* B<sub>3</sub>GaAs<sub>4</sub> (space group P3m1): r²SCAN cell volume (8 atoms) 125.9 Å³, volume per atom 15.74 Å³
* CuAl2-type dichromium boride: GGA-PBEsol cell volume V (12 atoms) 109.4 Å³
* BaMgBiTaO6 (space group F-43m): GGA-PBEsol unit cell volume 512.8 Å³, number of atoms in the cell 40
* GaB<sub>2</sub>N<sub>2</sub>P (space group I-4m2): GGA-PBEsol unit cell volume 114.5 Å³, number of formula units Z 2
* WPd<sub>4</sub> (space group I4/m): r²SCAN unit cell volume (10 atoms) 148.0 Å³
* WB<sub>4</sub> (tungsten tetraboride) (space group P6<sub>3</sub>/mmc): r2SCAN+D4 conventional cell volume (Z = 2) 82.00 Å³, volume per atom 8.200 Å³
* C<sub>28</sub>H<sub>10</sub>F<sub>8</sub>S<sub>4</sub> (space group P2<sub>1</sub>/c): rVV10 unit cell volume 1126 Å³, number of atoms in the cell 100, volume per atom 11.26 Å³
* Ba<sub>3</sub>Mg<sub>3</sub>Ag<sub>8</sub> (space group Immm): r²SCAN unit cell volume (Z = 2) 710.1 Å³
* Hf2TaInC (space group P4/mmm): r²SCAN unit-cell volume (Z = 1) 88.04 Å³
* Bi<sub>2</sub>Se<sub>3</sub> (bismuth selenide) (space group C2/m): vdW-DF-C09 cell volume (Z = 2) 289.2 Å³
* TaNbGaC (space group P63mc): r²SCAN cell volume 114.5 Å³, number of formula units Z 2, volume per atom 14.31 Å³
* TlHfF<sub>7</sub> (space group P2<sub>1</sub>): r²SCAN cell volume V 265.7 Å³, number of atoms in the cell 18, volume per atom 14.76 Å³
* Ba<sub>2</sub>IrAl (space group R3m): DFT-LDA unit-cell volume (hexagonal axes) 407.3 Å³, number of formula units Z 3, volume per atom 33.94 Å³
* RbSnH<sub>2</sub> (space group C2): GGA-PBEsol volume of the unit cell (16 atoms) 444.6 Å³
* Ca<sub>4</sub>Au<sub>5</sub>In (space group P4/mmm): GGA-PBEsol conventional cell volume (10 atoms) 221.2 Å³
* (NO)(PF<sub>6</sub>) (nitrosonium hexafluorophosphate) (space group P2<sub>1</sub>2<sub>1</sub>2<sub>1</sub>): r2SCAN+rVV10 unit cell volume 420.1 Å³, number of atoms in the cell 36, volume per atom 11.67 Å³
* Al2SeS (space group P3m1): r2SCAN+D3(BJ) cell volume V 186.1 Å³, number of formula units Z 2
* Mg<sub>8</sub>Pd<sub>2</sub>Sn (space group C2/m): r²SCAN unit-cell volume 468.4 Å³, number of atoms in the cell 22, volume per atom 21.29 Å³
* Cs<sub>2</sub>NaRhI<sub>4</sub>Br<sub>2</sub> (space group C2/m): MACE-MPA-0+D3(BJ) (machine-learned potential) cell volume (20 atoms) 757.7 Å³
* TaRuRhCu (space group Pmmm): HSE unit-cell volume (Z = 1) 55.87 Å³
* Cs<sub>2</sub>MgAlGe<sub>2</sub> (space group P-4m2): r²SCAN unit-cell volume 189.2 Å³, number of atoms in the cell 6
* V<sub>11</sub>Co (space group Immm): r²SCAN unit-cell volume 309.2 Å³, number of atoms in the cell 24, volume per atom 12.88 Å³
* LaRh<sub>3</sub>C (space group Pm-3m): r²SCAN unit cell volume (5 atoms) 75.85 Å³
* BaGa<sub>2</sub>TiO<sub>6</sub> (space group C2/m): r²SCAN cell volume 1886 Å³, number of formula units Z 16
* Li4BeP2 (space group P-4m2): HSE conventional cell volume (Z = 1) 87.57 Å³
* Ta<sub>3</sub>Ru<sub>4</sub>Al (space group P4/mmm): GGA-PBEsol cell volume 119.4 Å³, number of formula units Z 1
* H<sub>2</sub>BrClO<sub>5</sub> (space group Cm): r2SCAN+D4 cell volume 260.6 Å³, number of formula units Z 2
* CuPt-ordered InAs<sub>0.5</sub>Sb<sub>0.5</sub>: PBE+D3(BJ) unit-cell volume (hexagonal axes) 381.1 Å³, number of atoms in the cell 12
* HgCuO (space group P21/m): GGA-PBEsol unit cell volume (12 atoms) 198.0 Å³, volume per atom 16.50 Å³
* GeSi<sub>3</sub> (space group P-4m2): GGA-PBEsol unit cell volume 82.43 Å³, number of formula units Z 1
* CrCo<sub>5</sub> (space group Amm2): MEAM (force field) unit-cell volume (Z = 2) 133.3 Å³
* NiAs-type platinum monobismuthide (space group P6<sub>3</sub>/mmc): GGA-PBE volume of the conventional unit cell 94.32 Å³, number of atoms in the cell 4